[PET-OMAD-S (machine-learned potential)] silver(III) oxide (Fdd2): conventional cell volume (40 atoms) = 492.0 Å³
[r²SCANh] Ga₂Ru (Fddd): unit cell volume = 332.6 Å³, number of formula units Z = 8
[MACE-MPA-0 (machine-learned potential)] Hf₂GeSiO₈ (I-4): unit-cell volume (24 atoms) = 246.1 Å³, volume per atom = 10.25 Å³
[r²SCAN+rVV10] AmCsI₆ (R-3m): cell volume V (hexagonal axes) = 1091 Å³, number of formula units Z = 3
[DFT (r2SCAN)] Zn₃Ni₂Ca₄ (C2/m): volume of the conventional unit cell (18 atoms) = 404.5 Å³
[r²SCAN+D4] Li₂C₂O₂N₈·4H₂O (P-1): volume of the conventional unit cell (Z = 1) = 231.1 Å³
[MACE-MPA-0 (machine-learned potential)] strontium hafnium sulfide (Cmcm): unit cell volume = 947.4 Å³, number of formula units Z = 8
[PET-OMAD-S (machine-learned potential)] PbCs₂BrI₅ (I4mm): volume of the conventional unit cell (18 atoms) = 764.0 Å³
[DFT (r2SCAN)] KZnBe2F8 (R-3): unit-cell volume (hexagonal axes) = 431.6 Å³, number of atoms in the cell = 36, volume per atom = 11.99 Å³
[MACE-MPA-0 (machine-learned potential)] MgSbS (Pmn2₁): cell volume (6 atoms) = 139.0 Å³, volume per atom = 23.17 Å³
[AM05] rocksalt cadmium oxide: unit-cell volume (8 atoms) = 104.6 Å³
[DFT (PBEsol)] CoSbO₄ (Imma): unit cell volume (Z = 4) = 289.8 Å³
[r²SCAN+rVV10] Ge₅OSe₄ (P2₁/m): cell volume (Z = 4) = 890.0 Å³
[r²SCAN+SOC] diyttrium carbide (P-3m1): cell volume = 70.02 Å³, number of formula units Z = 1, volume per atom = 23.34 Å³
[PET-OMAD-S (machine-learned potential)] Sc₄In₃YTe₄ (I4mm): conventional cell volume = 634.5 Å³, number of atoms in the cell = 24, volume per atom = 26.44 Å³
[r²SCAN+rVV10] PbCuI3 (P3m1): conventional cell volume = 177.0 Å³, number of atoms in the cell = 5, volume per atom = 35.41 Å³